Simulation summary

1. A15 Nb3Ga in Pm-3n, (1 1 0) slab, terminated by a half-occupied layer of Nb, with Ga beneath: DFT (r2SCAN) work function 3.98 eV
2. RhPdGaAl in P4mm: DFT (r2SCAN) nearest neighbours (Rh–Al) 2.57 Å, nearest neighbours (Rh–Ga) 2.61 Å, nearest neighbours (Pd–Al) 2.65 Å
3. ordered CuGa0.5Al0.5Te2 in I-4, interstitial H atom, optimal growth conditions for forming the defect: r2SCAN+rVV10 with HSE06 band edges formation energy with Fermi level at valence band top (charge +1) 1.44 eV, formation energy with Fermi level at valence band top (charge -1) 2.51 eV, formation energy with Fermi level at valence band top (charge -2) 4.76 eV
4. TaIrPd2 in Amm2: DFT (r2SCAN) elastic constant (C44) 128 GPa, elastic constant (C55) 71.3 GPa, elastic constant (C66) 92.5 GPa
5. RhSbBr6 in C2: hybrid DFT (HSE06) calculated least direct gap 2.07 eV, calculated band gap with spin-orbit coupling 1.81 eV, calculated least direct gap with spin-orbit coupling 2.04 eV
6. RuFeP2 in P21/m: SCAN+rVV10 (remark: doubtful: it includes the strain energy of another functional's geometry) formation energy -0.55 eV/atom
7. amorphous Zr54Ti24Ni22: DFT (r2SCAN) (remark: a learned potential made the glass) Kubo-Greenwood resistivity at 300 K 166 μΩ cm
8. LaCo6Zn6 in Immm: DFT (r2SCAN) nearest neighbours (Co–Co) 2.44 Å, nearest neighbours (Co–Zn) 2.50 Å, nearest neighbours (Zn–Zn) 2.51 Å, nearest neighbours (La–Zn) 2.97 Å
9. Fe9Ir3B4 in Pm: DFT (r2SCAN) calculated band gap 0.00 eV
10. aluminum niobate (AlNbO4) in I4_1md: DFT-PBEsol electron effective mass 1.61 m_e
11. V4ZnAl in P4/mmm: DFT (r2SCAN) quadrupole coupling size (Al) 5.32 MHz, highest NQR line (Al) 1.60 MHz
12. LiAc2OsSe6 in Fm-3m: DFT-PBEsol formation energy -1.00 eV/atom
13. BaAl(BO3)F2 in P-62c, (10-10) surface, ending in half a plane of Ba over O: DFT (r2SCAN) surface energy 0.86 J/m2
14. SrGaRuO5 in C2/c: DFT (r2SCAN) calculated band gap 1.18 eV
15. calcium oxide (100) (Fm-3m) covered by platinum (111) (Fm-3m): r2SCAN+rVV10 (remark: this method failed a lab check: work of separation) work of separation 1.28 J/m²
16. CaScPt2Ga4 in Amm2: DFT (r2SCAN) colour CIELAB (L*) 79, colour CIELAB (a*) -1, colour CIELAB (b*) 2, colour CIELAB (C*) 3
17. ordered Hf0.5Ti0.5Au2 in P4/mmm: DFT (r2SCAN) volume 17.7 Å³/atom
18. ordered Sr0.5Ca0.5I2 in P2/m, +2% equibiaxial strain in (100), other strain components zero: HSE06+BSE binding energy of the lowest direct exciton 0.694 eV, refractive index at 589 nm with excitons 2.094
19. Ni2In3/zinc oxide (0001) contact: r2SCAN with HSE06 band edges (remark: this method failed its lab check) electron barrier -0.19 eV, hole barrier 2.69 eV
20. Na4CaFe3(PO4)4 in P-1: r2SCAN+U formation energy -2.46 eV/atom
21. Y4Se3SCl4 in Fmm2, shear strain of +2.25% between the [100] and [001] directions: rVV10 (remark: without LO-TO splitting) highest zone-center phonon 271 cm-1
22. beta-Ta in P42/mnm, (301) surface: DFT (r2SCAN) work function 3.86 eV [experimental value: Ta (Im-3m): work function = 4.19 eV (thermionic)]
23. CdZn3S4 in Amm2: DFT-PBEsol volume 20.5 Å³/atom
24. Mg6PdGa2 in P-62m: DFT (r2SCAN) shear modulus 29.4 GPa, Young's modulus 74.9 GPa, Poisson ratio 0.27, density 3.79 g/cm³, hydrostatic bulk modulus 53.5 GPa, universal anisotropy index 0.76
25. Zr2Fe3Si in P6_3/mmc: DFT (r2SCAN) magnetic moment 0.74 μB/atom
26. 4H-SiC/a-Y0.8Ta0.2O1.03N0.44 interface: r2SCAN with hybrid band edges (remark: a learned potential made the glass; this method failed a lab check: barrier for electrons) electron barrier -0.083 eV
27. manganese mononitride (MnN) in I4/mmm, biaxial ε∥ = -1%, (001) plane: DFT (LDA) magnetic moment 0.00 μB/atom
28. Dy2VO5 in P2_1/c: r2SCAN+U bulk over shear modulus 2.43, longitudinal sound speed 5.16 km/s, transverse sound speed 2.66 km/s, mean sound speed 2.98 km/s, Debye temperature 373 K, minimum lattice thermal conductivity 1.0 W/(m K)
29. As2SeS2 in R-3m, n-type conduction: r2SCAN + SOC (remark: The undoped crystal's own electrons and holes change the coefficient by 10 μV/K or more up to 10¹⁹ per cm³ at 900 K, and the second set's often at heavier doping and lower temperature too. Those values hang on the gap, and on giving electrons and holes the same relaxation time. r2SCAN usually makes a gap too narrow. HSE06 gives these bands a gap of 1.16 eV) Seebeck coefficient at 600 K (doping 1e+18 per cm³) -576 μV/K, Seebeck coefficient at 600 K (doping 1e+19 per cm³) -382 μV/K, Seebeck coefficient at 600 K (doping 1e+20 per cm³) -203 μV/K, Seebeck coefficient at 600 K (doping 1e+21 per cm³) -121 μV/K
30. Bi12SnO20 in I23, N-on-O substitution, 8c position, (x, y, z) = (0.39, 0.39, 0.39): r2SCAN with HSE06 band edges (remark: further charges may be stable) transition level above valence band (+3/-1) 1.30 eV, transition level below conduction band (+3/-1) 2.21 eV
31. MgTi2O2(PO4)2 in P2_1/c, Mg vacancy: r2SCAN with HSE06 band edges zero phonon line (electron capture at charge -1) 3.19 eV, relaxation energy (electron capture at charge -1) 1.58 eV, mean phonon energy (electron capture at charge -1) 66 meV, lower bound on the Huang Rhys factor (electron capture at charge -1) 24.1, classical barrier to nonradiative capture (electron capture at charge -1) 0.41 eV, emission peak if radiative (electron capture at charge -1) 1.61 eV
32. α-PbO in P4/nmm, O and Pb on each other's sites, charge: 0: r2SCAN+rVV10 (remark: ends as another defect, in which an exchanged atom lies far from the site that it was given) energy to exchange two nearby atoms 6.25 eV